First-principles data

r2SCAN gives vacancy-ordered double perovskite Cs₂TeCl₆ a volume of the unit cell (36 atoms) of 1173 Å³ and a volume per atom of 32.57 Å³.

PBE gives K₄CdP₂ (R3̄m, rhombohedral) a volume of the unit cell (hexagonal axes) of 774.7 Å³ and a number of atoms in the cell of 21.

PBEsol gives CsY₃Ge₅ (Cmcm, orthorhombic) a cell volume V (36 atoms) of 943.6 Å³ and a volume per atom of 26.21 Å³.

r2SCAN gives La₂InTe (Cmcm, orthorhombic) a cell volume V (Z = 4) of 541.3 Å³ and a volume per atom of 33.83 Å³.

PBEsol gives La₂LuTaO₇ (Cmmm, orthorhombic) a unit-cell volume (Z = 2) of 314.3 Å³ and a volume per atom of 14.29 Å³.

r2SCAN predicts that Zr₅CSb₃ (Pnma, orthorhombic) has a cell volume V of 1008 Å³ and a number of formula units Z of 4.

rev-vdW-DF2 gives MgAg₆Al (P4/mmm, tetragonal) a conventional cell volume (8 atoms) of 136.4 Å³ and a volume per atom of 17.05 Å³.

r2SCAN gives YSn₂ (Cmcm, orthorhombic) a unit cell volume (Z = 4) of 316.5 Å³ and a volume per atom of 26.37 Å³.

LDA predicts that BiHgS₂Cl (P2₁/m, monoclinic) has a conventional cell volume of 247.8 Å³ and a number of formula units Z of 2.

HSE06 gives RbTaP₂O₈ (C2/m, monoclinic) a volume of the unit cell of 392.8 Å³, a number of formula units Z of 2 and a volume per atom of 16.37 Å³.

r2SCAN predicts that Cd₂Zn₂SSe₃ (P3m1, trigonal) has a unit-cell volume (8 atoms) of 198.9 Å³ and a volume per atom of 24.87 Å³.

r²SCAN+rVV10 predicts that PbSn₂Br₆ (R3̄, rhombohedral) has a unit cell volume (hexagonal axes) of 958.5 Å³ and a number of formula units Z of 3.

r2SCAN gives Hf₂ZrFe (Cmc2₁, orthorhombic) (remark: doubtful) a unit cell volume of 309.0 Å³ and a number of formula units Z of 4.

SCAN+rVV10 gives MnGe₂I₆ (C2/m, monoclinic) a conventional cell volume (Z = 2) of 633.4 Å³.

SevenNet-0 (machine-learned potential) gives RbAlC₂O₆ (R3̄, rhombohedral) a unit cell volume (hexagonal axes, Z = 3) of 383.5 Å³ and a volume per atom of 12.78 Å³.

BLYP gives V₂MoCr (Fm3̄m, cubic) a unit cell volume of 222.8 Å³ and a number of formula units Z of 4.

r²SCAN+rVV10 gives Hf4AlP (I422) a unit-cell volume (Z = 2) of 223.1 Å³ and a volume per atom of 18.59 Å³.

r2SCAN predicts that Co2Ru5 (P-6) has a unit-cell volume (14 atoms) of 178.2 Å³.

r2SCAN gives Cu₅Au₆In (P2/m, monoclinic) a unit cell volume (12 atoms) of 184.0 Å³.

PBE predicts that Rh has a unit cell volume of 56.59 Å³ and a number of atoms in the cell of 4.

vdW-DF-cx predicts that BaPt₂Au₄ (I4/mmm, tetragonal) has a volume of the conventional unit cell (14 atoms) of 270.9 Å³.

r2SCAN predicts that La₄Ir₁₁ (C2/m, monoclinic) has a conventional cell volume (30 atoms) of 563.4 Å³.

BEEF-vdW predicts that MgY2O4 (Imma) has a unit cell volume of 402.5 Å³ and a number of atoms in the cell of 28.

PET-OMat-S (machine-learned potential) predicts that Au₄Ag (C2/m, monoclinic) has a volume of the conventional unit cell (10 atoms) of 179.1 Å³.